First-principles data

Ta6O (C2/m) / r2SCAN / unscreened free-electron (Drude) plasma energy 4.18 eV / lowest principal unscreened plasma frequency 3.13 eV / lowest plasmon excitation energy 21.52 eV / solar absorptivity of the opaque material 42 % / visible light transmittance of a 10 nm film 20 % / spectral width of the indefinite-permittivity range 0.00 eV